First-principles data

1. argutite (GeO2), uniaxially strained by +1.6% along [001]: PBEsol+D3(BJ) E(ε) − E(0) 3.171 meV/atom, applied uniaxial stress (σ > 0 for tension) 6.689 GPa
2. tetragonal WPtAg (space group No. 129), under biaxial strain of +1.2% in the (001) plane: PET-OMat-S (machine-learned potential) E(ε) − E(0) 4.412 meV/atom, mean in-plane stress σ∥ (positive = tensile) 3.513 GPa
3. rhombohedral B2NP (space group No. 160), under biaxial strain of +1.5% in the (10-10) plane: SevenNet-l3i5 (machine-learned potential) E(ε) − E(0) 6.927 meV/atom, mean in-plane stress σ∥ (positive = tensile) 8.936 GPa
4. cubic diamond (C), strained +3.38% in shear between [001] and [110]: DFT (r2SCAN) E(ε) − E(0) 11.80 meV/atom, shearing stress (τ) 19.82 GPa
5. monoclinic RuAsTe (space group No. 14), strained +3.6% in shear between [100] and [010]: MACE-MPA-0 (machine-learned potential) E(ε) − E(0) 8.798 meV/atom, shearing stress (τ) 3.836 GPa
6. orthorhombic InGa4P4Sb (space group No. 44), under biaxial strain of +2% in the (001) plane: GFN1-xTB (tight binding) E(ε) − E(0) 5.439 meV/atom, mean in-plane stress σ∥ (positive = tensile) 1.779 GPa
7. cubic Mg6Si2NF (space group No. 225), under biaxial strain of -1.6% in the (111) plane: SG4 E(ε) − E(0) 4.125 meV/atom, mean in-plane stress σ∥ (positive = tensile) -2.654 GPa
8. ilmenite-type MgGeO3 (space group No. 148), uniaxially strained by +0.5% along [0001]: DFT (r2SCAN) E(ε) − E(0) 0.150 meV/atom, applied uniaxial stress (σ > 0 for tension) 1.421 GPa
9. tetragonal W5Ta (space group No. 123), under biaxial strain of -1% in the (001) plane: PET-OMAD-S (machine-learned potential) E(ε) − E(0) 4.176 meV/atom, mean in-plane stress σ∥ (positive = tensile) -4.249 GPa
10. trigonal Ga3P2As (space group No. 156), under biaxial strain of -0.75% in the (0001) plane: MS2 E(ε) − E(0) 1.510 meV/atom, mean in-plane stress σ∥ (positive = tensile) -1.481 GPa
11. tetragonal MgCd2Be2Te5 (space group No. 119), strained +3.38% in shear between [001] and [110]: mBEEF E(ε) − E(0) 2.751 meV/atom, shearing stress (τ) 0.853 GPa
12. Cr3Si-type Nb3Si, under biaxial strain of +1% in the (001) plane: PET-OMAD-S (machine-learned potential) E(ε) − E(0) 3.013 meV/atom, mean in-plane stress σ∥ (positive = tensile) 2.972 GPa
13. SrZnO2 (space group R-3m), -2% biaxial strain in the (10-10) plane: r2SCAN+D4 E(ε) − E(0) 6.651 meV/atom, mean in-plane stress σ∥ (positive = tensile) -2.853 GPa
14. orthorhombic ScGaAl2N4 (space group No. 25), under biaxial strain of +2% in the (001) plane: DFT (PBEsol) E(ε) − E(0) 5.350 meV/atom, mean in-plane stress σ∥ (positive = tensile) 3.574 GPa
15. tetragonal ZrSiO4 (space group No. 141), under biaxial strain of +2% in the (110) plane: DFT (PBEsol) E(ε) − E(0) 8.106 meV/atom, mean in-plane stress σ∥ (positive = tensile) 6.075 GPa
16. Ba2ScSbO6 (space group Fm-3m), +0.75% biaxial strain in the (001) plane: SCAN E(ε) − E(0) 1.388 meV/atom, mean in-plane stress σ∥ (positive = tensile) 2.308 GPa
17. Sc2AlN3 (space group P-3m1), -1% biaxial strain in the (0001) plane: DFT (r2SCAN) E(ε) − E(0) 3.891 meV/atom, mean in-plane stress σ∥ (positive = tensile) -5.731 GPa
18. orthorhombic InAlAsSb (space group No. 25), uniaxially strained by +2.4% along [010], zero transverse strain: DFT (PBEsol) E(ε) − E(0) 4.709 meV/atom, applied uniaxial stress (σ > 0 for tension) 2.082 GPa
19. tetragonal GeSiC2 (space group No. 115), under biaxial strain of +1.2% in the (001) plane: DFT (PBEsol) E(ε) − E(0) 3.786 meV/atom, mean in-plane stress σ∥ (positive = tensile) 4.558 GPa
20. orthorhombic-I HfO2 (space group Pbca), +2% uniaxial strain along [100]: PET-OMAD-S (machine-learned potential) E(ε) − E(0) 4.343 meV/atom, applied uniaxial stress (σ > 0 for tension) 6.462 GPa
21. orthorhombic Ba2Ru2AsPF2 (space group No. 74), strained +4.5% in shear between [100] and [001]: DFT (PBEsol) E(ε) − E(0) 4.778 meV/atom, shearing stress (τ) 1.737 GPa
22. vysotskite (PdS) (space group No. 84), uniaxially strained by +2.4% along [100], zero transverse strain: BEEF-vdW E(ε) − E(0) 4.410 meV/atom, applied uniaxial stress (σ > 0 for tension) 3.350 GPa
23. NiAs-type MgSe (space group No. 194), under biaxial strain of -0.75% in the (0001) plane: PET-OMAD-S+D3(BJ) (machine-learned potential) E(ε) − E(0) 1.010 meV/atom, mean in-plane stress σ∥ (positive = tensile) -1.119 GPa
24. Ba4SeS2Te (space group Pmmm), +1.5% uniaxial strain along [001]: r2SCAN+D3(BJ)-ATM E(ε) − E(0) 1.259 meV/atom, applied uniaxial stress (σ > 0 for tension) 0.741 GPa